DFT results

Formula, Space group, System, Functional, Remark, Result
AuSn2Bi, R3m, -, r2SCAN+rVV10, -, imaginary part of the interband dielectric function at 3 eV 10; imaginary part of the interband dielectric function at 5 eV 4.0
K2PuBr2Cl4, C2/m, -, r2SCAN+rVV10, -, magnetic moment 0.4 Bohr magnetons per atom
LiP5, Pna2_1, conduction-band electrons, HSE06+SOC, -, peak thermoelectric power factor per relaxation time at room temperature 13 ×10¹⁰ W/(m K² s); peak thermoelectric power factor per relaxation time at 600 K 30 ×10¹⁰ W/(m K² s); peak thermoelectric power factor per relaxation time at 900 K 48 ×10¹⁰ W/(m K² s)
Na3V3O8, C2/m, -, DFT-HSE06, -, calculated E_g (direct) 3.00 eV
Ca2RuSn3, P6_3/mmc, -, DFT-r2SCAN, "metallic, and in good metals electrons carry most of the heat", Pugh's ratio B/G 1.71; longitudinal acoustic velocity 4.55 km/s; v_t 2.61 km/s; average speed of sound 2.90 km/s; Debye temperature θ_D 302 K; glass limit of κ_lat 0.67 W/(m K)
FeCo4Ni7, P-1, -, DFT-r2SCAN, -, local magnetic moment on Fe 3.06 Bohr magnetons
BaSm2PtO5, P4/mbm, -, DFT-r2SCAN, 4f levels left out, E above hull 0.0 meV per atom; D_calc 8.97 g/cm3; E_form (SOC) -2.909 eV atom⁻¹
Ag2ZnPtS4, P3m1, -, r2SCAN+rVV10, -, V/N 20 Å³ per atom
Sc5AuSb2, Pbam, -, DFT-r2SCAN, -, Sc 3d PDOS at E_F (states/eV/Sc atom) 0.96; Au 5d PDOS at E_F (states/eV/Au atom) 0.091; Sb 5s PDOS at E_F (states/eV/Sb atom) 0.005; Sb 5p PDOS at E_F (states/eV/Sb atom) 0.074
1T-HfSe2, P-3m1, "Zr substituting for Hf (ZrHf), in the growth limit that most favours this defect", r2SCAN+rVV10 with HSE06 band edges, -, formation energy with the Fermi level at midgap 0.02 eV
RbHIBr, Pm, -, r2SCAN+rVV10, -, rubidium 4p occupation number per atom 6.0; normalized first moment of the occupied Rb 4p projected density of states about the VBM -9.82 eV; hydrogen 1s occupation number per atom 0.7; normalized first moment of the occupied H 1s projected density of states about the VBM -5.18 eV; iodine 5p occupation number per atom 5.5; normalized first moment of the occupied I 5p projected density of states about the VBM -0.62 eV
ZnHfN2, I4_1/amd, "(101) surface plane, outermost layer ZnN, subsurface HfN, from the bulk band edges", DFT-r2SCAN, -, E_vac − E_VBM 4.8 eV
NdCu3Ru4O12, Im-3, -, r2SCAN+U, -, intraband plasma frequency 2.00 eV; root-mean-square Fermi velocity 2.42 ×10⁵ m/s; ρ·λ 32.5 ×10⁻¹⁶ Ω m²; degree of transport spin polarisation -100 %
InCrO2, R-3m, "(11-20) surface plane, 9.0 Å slab", DFT-PBEsol, doubtful, DOS within ~0.2 eV of E_F 0.376 states/eV per atom
Sr2CuZn5, Cmcm, -, DFT-r2SCAN, -, resistivity–mean free path product along the worst axis 26.0 ×10⁻¹⁶ Ω m²
Zn on Si(001), -, -, DFT-r2SCAN, -, interfacial energy 0.855 J m-2